Calculated properties

Task: estimate the r²SCAN result for Sr2Pt5Cu5 (space group Pmmm).
Answer: reflectance (λ = 450 nm) 57 %, reflectance (λ = 550 nm) 61 %, reflectance (λ = 633 nm) 61 % and reflectance (λ = 650 nm) 61 %

Task: estimate the r2SCAN+rVV10 result for La2Si2I (space group Imma).
Answer: reflectance (λ = 450 nm) 32 %, reflectance (λ = 550 nm) 39 %, reflectance (λ = 633 nm) 46 % and reflectance (λ = 650 nm) 47 %

Q: What does r²SCAN give for YAgSi2 (space group Cmcm)?
A: The reflectance (λ = 450 nm) is 50 %, the reflectance (λ = 550 nm) is 51 %, the reflectance (λ = 633 nm) is 52 % and the reflectance (λ = 650 nm) is 52 %.

Task: estimate the r²SCAN result for Ba2AgZn4In3 (space group P-4m2).
Answer: reflectance (λ = 450 nm) 53 %, reflectance (λ = 550 nm) 61 %, reflectance (λ = 633 nm) 63 % and reflectance (λ = 650 nm) 64 %

Q: What does r²SCAN give for YNi3Ga2 (space group P6/mmm)?
A: The reflectance (λ = 450 nm) is 46 %, the reflectance (λ = 550 nm) is 59 %, the reflectance (λ = 633 nm) is 65 % and the reflectance (λ = 650 nm) is 64 %.

Q: What does r²SCAN give for TiPdPtIn (space group F-43m)?
A: The reflectance (λ = 450 nm) is 37 %, the reflectance (λ = 550 nm) is 44 %, the reflectance (λ = 633 nm) is 50 % and the reflectance (λ = 650 nm) is 49 %.

Task: estimate the r²SCAN result for WAs2 (space group C2/m).
Answer: reflectance (λ = 450 nm) 45 %, reflectance (λ = 550 nm) 45 %, reflectance (λ = 633 nm) 45 % and reflectance (λ = 650 nm) 45 %

Q: What does r²SCAN give for Mg3HfPt4 (space group Pmma)?
A: The reflectance (λ = 450 nm) is 56 %, the reflectance (λ = 550 nm) is 59 %, the reflectance (λ = 633 nm) is 63 % and the reflectance (λ = 650 nm) is 63 %.